Compound  Symmetry  Theory  Result
C$_{5}$H$_{16}$N$_{2}$O$_{11}$S$_{2}$U  P$\bar{1}$  r2SCAN+rVV10  electron density of states mass 40 m_e; effective density of conduction states at 300 K 6.4e+21 per cm³; distance to the next conduction band 0.01 eV; hole mass 26 m_e; hole density of states mass 14 m_e; effective density of valence states at 300 K 1.3e+21 per cm³
YMgInSe$_{3}$  Cmcm  r2SCAN+rVV10  electron density of states mass 1.7 m_e; effective density of conduction states at 300 K 5.4e+19 per cm³; distance to the next conduction band 0.00 eV; hole mass 0.88 m_e; hole density of states mass 1.2 m_e; effective density of valence states at 300 K 3.3e+19 per cm³
Ag$_{3}$Cr(PO$_{4}$)$_{2}$  C2/m  r2SCAN+U  electron density of states mass 0.61 m_e; effective density of conduction states at 300 K 1.2e+19 per cm³; distance to the next conduction band of its spin 0.79 eV; hole mass 5.1 m_e; hole density of states mass 6.6 m_e; effective density of valence states at 300 K 4.3e+20 per cm³
Ga$_{2}$RuBr$_{8}$  C2/m  r2SCAN+rVV10  electron density of states mass 1.2 m_e; effective density of conduction states at 300 K 3.4e+19 per cm³; distance to the next conduction band 0.35 eV; hole mass 6.4 m_e; hole density of states mass 5.4 m_e; effective density of valence states at 300 K 3.2e+20 per cm³
TaTeO$_{5}$  P1  r²SCAN  electron density of states mass 1.8 m_e; effective density of conduction states at 300 K 6.1e+19 per cm³; distance to the next conduction band 0.93 eV; hole mass 2.3 m_e; hole density of states mass 4.8 m_e; effective density of valence states at 300 K 2.7e+20 per cm³
HfZr$_{2}$Pt$_{4}$Sb$_{4}$  I$\bar{4}$2m  r²SCAN  electron density of states mass 0.37 m_e; effective density of conduction states at 300 K 5.6e+18 per cm³; distance to the next conduction band 0.16 eV; hole mass 0.58 m_e; hole density of states mass 2.0 m_e; effective density of valence states at 300 K 7e+19 per cm³
Na$_{2}$Ca$_{3}$I$_{8}$  C2/m  r2SCAN+rVV10  electron density of states mass 2.5 m_e; effective density of conduction states at 300 K 1e+20 per cm³; distance to the next conduction band 0.05 eV; hole mass 2.1 m_e; hole density of states mass 2.7 m_e; effective density of valence states at 300 K 1.1e+20 per cm³
CsNa$_{2}$Cu$_{3}$As$_{2}$  R$\bar{3}$m  r²SCAN  electron density of states mass 0.23 m_e; effective density of conduction states at 300 K 2.7e+18 per cm³; distance to the next conduction band 1.32 eV; hole mass 0.49 m_e; hole density of states mass 0.96 m_e; effective density of valence states at 300 K 2.4e+19 per cm³
RuTeSe  P2$_{1}$/c  r²SCAN  electron density of states mass 2.2 m_e; effective density of conduction states at 300 K 8.3e+19 per cm³; distance to the next conduction band 0.00 eV; hole mass 0.63 m_e; hole density of states mass 1.1 m_e; effective density of valence states at 300 K 2.7e+19 per cm³
YCrGeO$_{5}$  Pbam  r2SCAN+U  electron density of states mass 1.5 m_e; effective density of conduction states at 300 K 4.5e+19 per cm³; distance to the next conduction band of its spin 0.02 eV; hole mass 10 m_e; hole density of states mass 11 m_e; effective density of valence states at 300 K 8.7e+20 per cm³
Cs$_{2}$CuMnI$_{6}$  I4/mmm  r2SCAN+U+rVV10  electron density of states mass 2.3 m_e; effective density of conduction states at 300 K 8.9e+19 per cm³; distance to the next conduction band of its spin 2.11 eV; distance to the conduction bottom of the other spin 1.71 eV; hole mass 0.83 m_e; hole density of states mass 1.5 m_e
Am$_{3}$CmZr$_{4}$O$_{14}$  R$\bar{3}$m  r²SCAN  electron density of states mass 15 m_e; effective density of conduction states at 300 K 1.4e+21 per cm³; distance to the next conduction band of its spin 0.00 eV; distance to the conduction bottom of the other spin 1.01 eV; hole mass 4.8 m_e; hole density of states mass 6.7 m_e
Ca$_{3}$Fe$_{4}$Mo$_{6}$O$_{24}$  P$\bar{1}$  r2SCAN+U  electron density of states mass 7.0 m_e; effective density of conduction states at 300 K 4.6e+20 per cm³; distance to the next conduction band of its spin 0.02 eV; distance to the conduction bottom of the other spin 0.01 eV; hole mass 5.2 m_e; hole density of states mass 2.9 m_e
NbCoCuGa  F$\bar{4}$3m  r²SCAN  electron density of states mass 2.1 m_e; effective density of conduction states at 300 K 7.7e+19 per cm³; distance to the next conduction band of its spin 0.61 eV; hole mass 2.0 m_e; hole density of states mass 5.0 m_e; effective density of valence states at 300 K 2.8e+20 per cm³
Li$_{2}$InRhO$_{4}$  P2/m  r²SCAN  electron density of states mass 1.0 m_e; effective density of conduction states at 300 K 2.6e+19 per cm³; distance to the next conduction band 1.02 eV; hole mass 2.3 m_e; hole density of states mass 2.5 m_e; effective density of valence states at 300 K 9.7e+19 per cm³
Sr(IO$_{3}$)$_{2}$·H$_{2}$O  C2/c  r²SCAN  electron density of states mass 1.9 m_e; effective density of conduction states at 300 K 6.7e+19 per cm³; distance to the next conduction band 0.24 eV; hole mass 3.4 m_e; hole density of states mass 4.6 m_e; effective density of valence states at 300 K 2.5e+20 per cm³